DFT results

| Formula | Space group | Case | Method | Result |
|---|---|---|---|---|
| (100) L12 FeNi₃ surface | Pm3̄m | FeNi-terminated, with 2 Ni beneath | r2SCAN | work function 4.76 eV |
| Y₃MgCo₈ | R3m | - | r2SCAN | field gradient Vzz (Mg) 0.02 ×10²¹ V/m² |